{"formula": "CuGa₂Sc₃", "sg": "P3̄m1, No. 164", "xc": "r2SCAN with the coupling to phonons", "r2SCAN electronic specific heat coefficient γ, including any spin-orbit correction [mJ/(mol K²)]": 9.95}
{"formula": "Al₂Zn₃", "sg": "R3̄m, No. 166", "xc": "r2SCAN with the coupling to phonons", "r2SCAN electronic specific heat coefficient γ, including any spin-orbit correction [mJ/(mol K²)]": 4.44}
{"formula": "Ge₄ScTi", "sg": "Amm2, No. 38", "xc": "r2SCAN with the coupling to phonons", "r2SCAN electronic specific heat coefficient γ, including any spin-orbit correction [mJ/(mol K²)]": 5.82}
{"formula": "HfPRu", "sg": "Pnma, No. 62", "xc": "Eliashberg theory (on r2SCAN's linear response, with PBEsol's spin-orbit correction)", "r2SCAN electronic specific heat coefficient γ, including any spin-orbit correction [mJ/(mol K²)]": 8.50, "anisotropic Migdal–Eliashberg critical temperature Tc (r²SCAN, SOC-corrected where applicable) [K]": 11.6, "relative spread of the superconducting gap over the Fermi surface (r2SCAN, with any SOC correction) [%]": 21, "defect-free London length λL calculated with r2SCAN, including the spin-orbit correction if any [nm]": 101}
{"formula": "AgCa₂Ga₃", "sg": "Cm, No. 8", "xc": "r2SCAN with the coupling to phonons", "r2SCAN electronic specific heat coefficient γ, including any spin-orbit correction [mJ/(mol K²)]": 9.31}
{"formula": "Co₂Ge₆Ni", "sg": "P3̄m1, No. 164", "case": "spin-orbit: if heavy", "xc": "r2SCAN with the coupling to phonons", "r2SCAN electronic specific heat coefficient γ, including any spin-orbit correction [mJ/(mol K²)]": 7.96}
{"formula": "YB₁₂ (yttrium dodecaboride)", "sg": "Fm3̄m, No. 225", "xc": "r2SCAN with the coupling to phonons", "r2SCAN electronic specific heat coefficient γ, including any spin-orbit correction [mJ/(mol K²)]": 2.92}
{"formula": "A15 SiW₃", "xc": "Eliashberg theory (on r2SCAN's linear response, with PBEsol's spin-orbit correction)", "r2SCAN electronic specific heat coefficient γ, including any spin-orbit correction [mJ/(mol K²)]": 5.41, "anisotropic Migdal–Eliashberg critical temperature Tc (r²SCAN, SOC-corrected where applicable) [K]": 1.1, "λep (r2SCAN, with any SOC correction)": 0.47, "r2SCAN superconducting transition temperature from isotropic Eliashberg theory including any spin-orbit correction [K]": 1.1, "defect-free London length λL calculated with r2SCAN, including the spin-orbit correction if any [nm]": 42, "r2SCAN superconducting coherence length in the clean limit, including any spin-orbit correction [nm]": 606}